First-principles data

rigid-ion Morse (force field) predicts that LiNbO3-type magnesium titanium trioxide (#161) (uniaxial [1-100] strain of +1.5%) has a strain-induced change in total energy of 1.908 meV/atom and a σ (uniaxial, tension positive) of 3.955 GPa.

GGA-PBEsol predicts that rhombohedral LiBiS2 (#166) ((0001) in-plane biaxial strain of +1.5%) has a strain-induced change in total energy of 3.031 meV/atom and an average of the two in-plane principal stresses (tension taken as positive) of 1.561 GPa.

PET-MAD-S 1.6 (machine-learned potential) gives tetragonal Ba2Ag2SeTeF2 (#99) (+3% biaxial (100) strain at constant perpendicular cell length) a strain-induced change in total energy of 14.01 meV/atom and an average of the two in-plane principal stresses (tension taken as positive) of 2.947 GPa.

PET-MAD-S 1.6 (machine-learned potential) predicts that hexagonal K2HfH6 (#189) ((0001) in-plane biaxial strain of +0.5%) has a strain-induced change in total energy of 0.180 meV/atom and an average of the two in-plane principal stresses (tension taken as positive) of 0.463 GPa.

GFN1-xTB (tight binding) gives monoclinic Pb6SSe5 (#12) ((100) in-plane biaxial strain of +0.5%) a strain-induced change in total energy of 0.247 meV/atom and an average of the two in-plane principal stresses (tension taken as positive) of 0.337 GPa.

optB88-vdW predicts that monoclinic ordered PbSe0.5S0.25Te0.25 (#8) (uniaxial [001] strain of +2%) has a strain-induced change in total energy of 0.997 meV/atom and a σ (uniaxial, tension positive) of 0.491 GPa.

TM predicts that paratellurite (tellurium(IV) oxide) (uniaxial [001] strain of +1%) has a strain-induced change in total energy of 0.350 meV/atom and a σ (uniaxial, tension positive) of 0.959 GPa.

r2SCAN-L predicts that rock-salt zirconium(III) nitride ((111) in-plane biaxial strain of -2.4%) (remark: doubtful) has a strain-induced change in total energy of 19.17 meV/atom.

SevenNet-0 (machine-learned potential) gives trigonal AgTlGeF6 (#149) ((0001) in-plane biaxial strain of -1.5%) a strain-induced change in total energy of 1.507 meV/atom and an average of the two in-plane principal stresses (tension taken as positive) of -0.835 GPa.

r²SCAN predicts that CsY2TlSe4 (P-6m2) (-0.5% uniaxial strain along [0001]) has a strain-induced change in total energy of 0.154 meV/atom and a σ (uniaxial, tension positive) of -0.319 GPa.

r²SCAN gives orthorhombic ordered BeHgS0.5Te1.5 (#25) ((001) in-plane biaxial strain of -1%) a strain-induced change in total energy of 1.166 meV/atom and an average of the two in-plane principal stresses (tension taken as positive) of -0.721 GPa.

MS0 gives orthorhombic CaAg2GeS4 (#23) (uniaxial [100] strain of -0.75%) a strain-induced change in total energy of 0.244 meV/atom and a σ (uniaxial, tension positive) of -0.523 GPa.

r²SCAN gives orthorhombic Ag3Zn6Ga2BO12 (#23) ((010) in-plane biaxial strain of +2.25%) a strain-induced change in total energy of 3.984 meV/atom and an average of the two in-plane principal stresses (tension taken as positive) of 2.377 GPa.

WC predicts that cubic Pb2AlTaO6 (#225) ((001) in-plane biaxial strain of -3%) has a strain-induced change in total energy of 23.51 meV/atom and an average of the two in-plane principal stresses (tension taken as positive) of -11.02 GPa.

r²SCAN predicts that SrCaPb (Pnma) (+2.4% shear strain between [010] and [001]) has a strain-induced change in total energy of 1.545 meV/atom and a σ_shear of 0.576 GPa.

WC gives trigonal ordered Ge0.25Si0.75 (#156) ((0001) in-plane biaxial strain of +2.4%) a strain-induced change in total energy of 15.20 meV/atom and an average of the two in-plane principal stresses (tension taken as positive) of 4.720 GPa.

EAM (force field) predicts that CuNiAl12 (R-3) (-1.5% uniaxial strain along [11-20], other dimensions held) has a strain-induced change in total energy of 1.704 meV/atom and a σ (uniaxial, tension positive) of -2.332 GPa.

r²SCAN gives chalcopyrite MgSnP2 (uniaxial [110] strain of +3.6%) a strain-induced change in total energy of 7.156 meV/atom and a σ (uniaxial, tension positive) of 2.513 GPa.

MS0 gives rock-salt burnt lime ((111) in-plane biaxial strain of -2%) a strain-induced change in total energy of 9.596 meV/atom and an average of the two in-plane principal stresses (tension taken as positive) of -5.409 GPa.

PET-MAD-S 1.6 (machine-learned potential) predicts that HfTi2PdNi3P4 (Pm) (+2% biaxial strain in the (001) plane) has a strain-induced change in total energy of 9.191 meV/atom and an average of the two in-plane principal stresses (tension taken as positive) of 5.028 GPa.

r2SCAN+rVV10 predicts that tetragonal Ca2NiAu3Ga4 (#115) (+3.6% biaxial (100) strain at constant perpendicular cell length) (remark: doubtful) has a strain-induced change in total energy of 30.27 meV/atom.

non-SCC DFTB (tight binding) predicts that alpha-cristobalite silicon(IV) oxide (#92) (+4.5% [001]/[100] shear strain) has a strain-induced change in total energy of 5.988 meV/atom and a σ_shear of 3.109 GPa.

r²SCAN predicts that tetragonal LiCuGa2Se4 (#121) (uniaxial [100] strain of +1%) has a strain-induced change in total energy of 0.306 meV/atom and a σ (uniaxial, tension positive) of 0.443 GPa.

MACE-MPA-0 (machine-learned potential) predicts that monoclinic ordered Mg0.5Zn0.375Cd0.125Se (#5) (uniaxial [001] strain of +4.5%) has a strain-induced change in total energy of 7.925 meV/atom and a σ (uniaxial, tension positive) of 2.140 GPa.